DFT results

crystal, symmetry, system, method, cleavage energy [J/m2]
TaWS3Se, "Pm, no. 6", "two-dimensional (2D) nanosheet, 2-layer slab", rVV10, 0.50
ordered Hf0.5Zr0.5TaSe4, "C2/m, no. 12", "two-dimensional (2D) nanosheet, 1L nanosheet", r2SCAN+D3(BJ), 0.42
MoSSe, "Pmma, no. 51", "two-dimensional (2D) nanosheet, 2-layer slab", HSE06+D3, 0.36
NbMo4SSe9, "Cm, no. 8", "two-dimensional (2D) nanosheet, 1L nanosheet", rVV10, 0.51
Hf5S5Se3Te2, Cm, "sheet, 1 layer", r2SCAN+D3(BJ), 0.31
TiSnS3Se, "Cm, no. 8", "two-dimensional (2D) nanosheet, 1L nanosheet", rVV10, 0.35
SbAsTe3, "C2/m, no. 12", "two-dimensional (2D) nanosheet, 1L nanosheet", r2SCAN+D3(BJ), 0.39
SnTiNb2S8, "Cm, no. 8", "two-dimensional (2D) nanosheet, 2-layer slab", rVV10, 0.46
ScInS3, "P2_1/m, no. 11", "two-dimensional (2D) nanosheet, 2-layer slab", r2SCAN+D3(BJ), 0.31
HfPt2S3Se3, "Cm, no. 8", "two-dimensional (2D) nanosheet, 3-layer slab", HSE06+D3, 0.31
BiTeSe4, "P2/m, no. 10", "two-dimensional (2D) nanosheet, 1L nanosheet", DFT (LDA), 0.35
VSnSe4, "C2/m, no. 12", "two-dimensional (2D) nanosheet, 2-layer slab", r2SCAN+D3(BJ), 0.39
ordered ReSe0.5Te1.5, "P-1, no. 2", "two-dimensional (2D) nanosheet, 2-layer slab", r2SCAN+D3(BJ), 0.43
NbGeTe4, "Cmc2_1, no. 36", "two-dimensional (2D) nanosheet, 2-layer slab", rVV10, 0.47
bismuth selenoiodide (BiSeI), "P2_1/m, no. 11", "two-dimensional (2D) nanosheet, 1L nanosheet", HSE06+D3, 0.15
ordered Hf0.4Zr0.4Ti0.2Se2, "Cm, no. 8", "two-dimensional (2D) nanosheet, 1L nanosheet", rVV10, 0.40
HfZrTaS6, "P312, no. 149", "two-dimensional (2D) nanosheet, 1L nanosheet", rVV10, 0.41
gamma-InSe, R3m, "sheet, 3 layers", r2SCAN+D3(BJ), 0.26
InGaSSe, P3m1, "sheet, 2 layers", r2SCAN+D3(BJ)-ATM, 0.22
Li2TeCl6, "P-31m, no. 162", "two-dimensional (2D) nanosheet, 1L nanosheet", SevenNet-0+D3(BJ) (machine-learned potential), 0.17
Sb3AsSe6, P21/m, "sheet, 2 layers", rVV10, 0.63
ordered GeS0.5Te0.5, "Pmc2_1, no. 26", "two-dimensional (2D) nanosheet, 1L nanosheet", rVV10, 0.48
Co2NiTe6, "P-31m, no. 162", "two-dimensional (2D) nanosheet, 1L nanosheet", rVV10, 0.72
tin(IV) selenide (SnSe2), "R-3m, no. 166", "two-dimensional (2D) nanosheet, 1L nanosheet", rVV10, 0.33
WVS4, "Cm, no. 8", "two-dimensional (2D) nanosheet, 2-layer slab", r2SCAN+D3(BJ), 0.52
VPtS4, "C2/m, no. 12", "two-dimensional (2D) nanosheet, 2-layer slab", r2SCAN+D3(BJ), 0.48
InSbSSe2, "P3m1, no. 156", "two-dimensional (2D) nanosheet, 2-layer slab", PET-OMat-S+D3(BJ) (machine-learned potential), 0.38